formula & symmetry & system & method & remark & result & experiment \\
\hline
Pu2Br8F & C2/m & - & HSE06 & - & calculated band gap in one spin channel 4.03 eV & - \\
trigonal LiSnSbCl$_6$ & P312, trigonal & - & r2SCAN+rVV10 & - & per-atom electron population of the occupied Sn(5s) states 1.9; band center ε_5s − E$_{VBM}$ of occupied Sn states -5.00 eV; per-atom electron population of the occupied Sn(5p) states 1.3; per-atom electron population of the occupied Sb(5s) states 2.0; band center ε_5s − E$_{VBM}$ of occupied Sb states -7.73 eV; per-atom electron population of the occupied Sb(5p) states 1.9 & - \\
MgZn2-type ThTc$_2$ & - & - & r²SCAN & metallic, and in good metals electrons carry most of the heat & electron thermal conductivity k$_e$ at 300 K (WF law) 12 W m⁻¹ K⁻¹; Pugh ratio (K/G) 15.8; longitudinal acoustic velocity 3.89 km/s; S-wave velocity V$_S$ 0.94 km/s; v$_m$ 1.07 km/s; Debye temperature (Θ$_D$) 119 K; minimum lattice contribution to the thermal conductivity 0.45 W m⁻¹ K⁻¹ & - \\
a-Al$_{40}$O$_{60}$ & - & N interstitial defect, site average & HSE06 & this method missed its lab check; a learned potential made the glass; only 1 of 6 sites gave a value & unrelaxed charge transition level from E$_{VBM}$, 0 → +1 in the 0 geometry -0.04 eV; vertical CTL (0 → +1) depth from the CBM 5.35 eV & - \\
Heusler Cu$_2$MnSn & - & - & r²SCAN & - & density ρ 8.38 g/cc & - \\
cubic Nb$_5$Fe$_3$ & Im$\bar{3}$m, cubic & - & GGA-PBEsol & - & max. atomic moment 0.82 μ_B; saturation magnetisation μ_0M_s 0.16 T; modulus of the electron spin polarization P(E$_F$) 43 %; energetic preference for ferromagnetism over the lowest-lying alternative ordering 5 meV per magnetic atom & - \\
tetragonal Ag$_9$Cu & P4/m, tetragonal & biaxially strained by +3% in the (100) plane & r²SCAN & - & D(E) averaged from about 0.2 eV below to about 0.2 eV above E$_F$ 0.262 states/eV per atom; strain-induced change in total energy 6.344 meV per atom; half-trace of the in-plane stress tensor (compression negative) 1.861 GPa & - \\
tetragonal Mn$_2$Ir$_3$Al$_2$(110) & I4/mmm, tetragonal & - & r²SCAN & - & surface energy per unit area 2.23 J/m^2 & - \\
Ba2Zn3In5 & Ibam & - & r²SCAN & - & N(E$_F$) 0.38 per eV per atom & - \\
monoclinic PdSe$_6$Cl$_2$ & P2$_1$/c, monoclinic & - & r2SCAN+rVV10 & - & avg. Bader vol. (Pd) 19.4 Å^3; avg. Bader vol. (Se) 26.4 Å^3; avg. Bader vol. (Cl) 27.6 Å^3 & - \\
hexagonal vanadium(II) selenide & P6$_3$/mmc, hexagonal & 300 K & r²SCAN & - & Λ$_{median}$ of heat-carrying phonons 24 nm; median speed of heat-carrying phonons 2.6 km/s; median τ of heat-carrying phonons 8.5 ps & - \\
hexagonal iron monosilicide & P6/mmm, hexagonal & at the lattice parameters of FeGe & r²SCAN & - & magnetic moment 1.06 μB/atom & unstrained FeSi (phase not stated): saturation moment per atom = 0.1 μB (5 K, disordered alloy, per Fe atom, magnetisation measurements) \\
tetragonal CeIr$_2$Si$_2$ & P4/nmm, tetragonal & - & r²SCAN & - & d ln M/d ln V 2.98; inverse volume compressibility 175 GPa & - \\
orthorhombic RbSb & P2$_1$2$_1$2$_1$, orthorhombic & - & HSE06 & - & calculated minimum direct band gap 1.13 eV; calculated band-gap energy (incl. SOC) 1.09 eV; calculated minimum direct band gap with spin-orbit coupling 1.09 eV & band gap = 0.88 eV \\
hexagonal FrNpSe$_2$ & P6$_3$/mmc, hexagonal & - & r2SCAN+rVV10 shifted to the HSE06 gap & - & calculated energy difference ΔE (absorption onset minus band gap) 0.15 eV; direct contribution to the absorption coefficient at 589 nm 11 per μm; ideal solar cell efficiency for a 0.5 μm thick absorber with direct absorption only 26.1 % & - \\
monoclinic ZrO(SeO$_4$) & C2/c, monoclinic & - & HSE06 & - & calculated E$_g$ 4.50 eV & - \\
Ca3Al3Sn2VO14 & P321 & - & HSE06+BSE & - & E$_b$ (lowest direct exciton) 1.349 eV; lowest bright exciton energy 1.879 eV & - \\
elemental silicon-I & - & substitutional As, under the most favorable growth conditions for the defect & r2SCAN with HSE06 band edges & further charges may be stable & defect formation energy E^f for a mid-gap Fermi level 0.33 eV & - \\
Cs2BeGeTe4 & Fddd & - & r2SCAN+rVV10 & - & density ρ 4.59 g/cc; E$_{compound}$ − E$_{competing}$ phases 34 meV per atom; cohesive energy per atom 3.12 eV per atom & - \\
rhombohedral Zr$_2$VAl$_3$ & R$\bar{3}$m, rhombohedral & - & MS2 & - & D(E) averaged from about 0.2 eV below to about 0.2 eV above E$_F$ 0.742 states/eV per atom; spin polarization around the Fermi energy -3.85 %; maximum site-projected spin moment 1.178 μ_B & - \\
GaTe(20$\bar{1}$) (C2/m)/AlInAs$_2$(001) (P$\bar{4}$m2) [zincblende (100)] interface & - & - & r2SCAN+rVV10 & - & work of separation 0.23 J/m^2; smallest cross-interface atomic separation 3.41 Å; interface dipole -0.31 eV & - \\
HfS2 & P63/mmc & - & r2SCAN and r2SCAN+rVV10 & has imaginary modes & max. polar LO freq. 329 cm^-1 & - \\
K2S2O5 & P21/m & - & r²SCAN & - & min. optical phonon freq. at Γ (imag. as negative) 55.34 cm^-1 & - \\
a-Ta$_2$O$_5$-ZrO$_2$ (molar ratio 53.8:46.2) & - & - & r2SCAN+rVV10 & a learned potential made the glass & average Born dynamical charge of oxygen -2.53 e; average Born dynamical charge of tantalum 6.20 e; average Born dynamical charge of zirconium 5.36 e & - \\
hexagonal Nd(0001)/rhombohedral BaSnF6(11-20) interface & - & - & r2SCAN+rVV10 & this method failed a lab check: work of separation & work of separation 3.44 J/m^2 & - \\
lithium niobate-type magnesium titanium trioxide & - & 600 K & r²SCAN & - & lattice thermal conductivity 6.1 W m⁻¹ K⁻¹; lattice thermal conductivity κ$_l$ in the absence of isotopic disorder 6.1 W m⁻¹ K⁻¹; phonon thermal conductivity for a grain size of 100 nm 5.0 W m⁻¹ K⁻¹; phonon thermal diffusivity D$_{ph}$ 1.6 mm²/s; volumetric heat capacity at constant volume 3.73 MJ/(m³ K); specific-heat-weighted anharmonic phonon linewidth in percent of frequency 3.2 & - \\
hexagonal MgCo$_6$SbAs$_3$ & P$\bar{6}$m2, hexagonal & - & r²SCAN & - & magnetic moment 0.00 μB/atom & - \\
Ta4Ir5Sb5 & I-4 & - & mBJ & - & orientationally averaged effective hole mass (harmonic average) 0.760 m_0 & - \\
monoclinic Tl$_2$TbHoSe$_4$ & P2/m, monoclinic & - & r2SCAN+rVV10 & - & atomic volume 28.4 Å3/atom & - \\
monoclinic Sr$_4$GeTeI$_2$ & P2/m, monoclinic & uniaxially strained by +3% along [100], zero transverse strain & HSE06 & - & calculated E$_g$ 0.75 eV & - \\
a-Hf$_{0.6}$Al$_{0.4}$O$_{1.8}$–Ge interface & - & - & r2SCAN with hybrid band edges & a learned potential made the glass; this method failed its lab check & CBO (insulator − the semiconductor) 2.823 eV; VBO (semiconductor − the insulator) 3.141 eV & - \\
rhombohedral BiCdO$_3$ & R3, rhombohedral & 300 K & r²SCAN & - & Λ$_{median}$ of heat-carrying phonons 44 nm; median speed of heat-carrying phonons 2.0 km/s; median τ of heat-carrying phonons 17 ps & - \\